Calculated properties

| formula | symmetry | case | theory | remark | unpaired-spin count for q = +1 | unpaired-spin count for q = 0 | unpaired-spin count for q = -1 |
|---|---|---|---|---|---|---|---|
| BaIn2Se4 | Fddd | iron dopant on an indium site (Fe_In), site 32h at 0.09 0.3 0.25 | r2SCAN+rVV10 with HSE06 band edges | further charges may be stable | 4 | 5 | 4 |